Computed values

MgRh2Se4 (space group Fd-3m), (100) surface
functional: r2SCAN+rVV10
surface energy γ: 0.93 J m-2

ordered Ga0.75Al0.25Sb (space group P-43m), 2p core orbital of aluminum, reference: aluminium, in space group 225
functional: DFT (r2SCAN)
electron binding energy with the valence band edge Ev taken as zero: 72.93 eV
core-level shift: 0.23 eV
initial-state contribution to the core-level shift: -0.09 eV
core-level shift due to final-state effects: 0.32 eV

In6AlAs6P (space group R3m)
functional: SevenNet-l3i5 (machine-learned potential)
bulk elastic modulus: 52 GPa

Ba5Ti2N6 (space group P-1)
functional: DFT (r2SCAN)
static dielectric constant: 21.9

SnO2 (space group C2/m), temperature: 300
functional: Boltzmann equation in PET-MAD, on a structure that the potential relaxed and DFT didn't
average κL at 300 K (MLIP, BTE): 25.05 W/(m·K)
largest eigenvalue of the κl tensor at 300 K (MLIP + BTE): 41.51 W/(m·K)
lattice contribution to the thermal conductivity at 300 K, minimized over direction (Boltzmann equation, ML interatomic potential): 14.64 W/(m·K)
anisotropy factor κ_lat(max)/κ_lat(min) at T = 300 K from the BTE with MLIP force constants: 2.84
MLIP-BTE average κ_lat at 300 K with no isotope scattering: 26.25 W/(m·K)
MLIP-BTE average phonon linewidth normalized by frequency at 300 K: 0.70 %
experimental value: SnO2 (P42/mnm): thermal conductivity = 0.295 W/(cm K) (ceramic, 314.6 K, 98 wt% SnO2, bulk density 6.62 g/cm3)

Sr4MnN4 (space group P-1)
functional: DFT (r2SCAN)
hole effective mass along a direction 6° from [1−10]: 1.4 m_0
hole effective mass along a direction 5° from [110]: 2.4 m_0
hole effective mass mh* at 5° from the (001) normal: 8.2 m_0

Sr2FeO3I (space group P4/nmm)
functional: DFT (r2SCAN)
average spin moment per Fe atom including induced moments: 4.73 Bohr magnetons

SrGeNb2O8 (space group C2/m)
functional: DFT (r2SCAN)
lowest zone-center optical phonon frequency (negative if imaginary): 61.18 cm-1

Ba3Si4P6 (space group P2_1/m), free carriers (electrons)
functional: r2SCAN + SOC
remark: The undoped crystal's own electrons and holes change the coefficient by 10 μV/K or more up to 10¹⁸ per cm³ at 900 K, and the second set's often at heavier doping and lower temperature too. Those values hang on the gap, and on giving electrons and holes the same relaxation time. r2SCAN usually makes a gap too narrow. HSE06 gives these bands a gap of 1.08 eV
Seebeck coefficient at 300 K and a carrier concentration of 1e+18 cm⁻³: -448 μV K⁻¹
Seebeck coefficient at 300 K and a carrier concentration of 1e+19 cm⁻³: -254 μV K⁻¹
Seebeck coefficient at 300 K and a carrier concentration of 1e+20 cm⁻³: -96 μV K⁻¹
Seebeck coefficient at 300 K and a carrier concentration of 1e+21 cm⁻³: -23 μV K⁻¹

rutile RuO2(110) grown on cubic CaO(100), coincidence cell 2
functional: r2SCAN+rVV10
shortest film–substrate distance: 2.36 Å
interface dipole potential: 1.37 eV

Ca2Ti3O8 (space group C2/m), Li on the Ca site
functional: hybrid DFT (HSE06)
(+/2+) thermodynamic transition level above the valence band edge: 0.88 eV
(+/2+) thermodynamic transition level below the conduction band edge: 3.54 eV
(-/+) thermodynamic transition level above the valence band edge: 1.22 eV
(-/+) thermodynamic transition level below the conduction band edge: 3.20 eV

Mg3ZnO4 (space group Cmmm), -2% biaxial strain in the (001) plane
functional: DFT (r2SCAN)
isotropic average of the lattice thermal conductivity tensor at 300 K: 26.07 W/(m·K)
orientation-averaged phonon thermal conductivity at 300 K for isotopically pure material: 27.42 W/(m·K)

Y2B4C (space group Immm), (112) surface
functional: the study of adsorption in HSE06 (starting from r2SCAN's structures)
O adsorption energy (HSE06): -2.493 eV

Ni4AuAl5 (space group P4/mmm)
functional: DFT (r2SCAN)
(ρλ)_max (worst transport axis): 11.7 ×10⁻¹⁶ Ω m²

PrAsO (space group Imm2)
functional: DFT (r2SCAN)
bulk elastic modulus: 85 GPa

WCo7 (space group P-6m2)
functional: DFT (r2SCAN)
modulus of rigidity (G): 98 GPa
Young's modulus: 257 GPa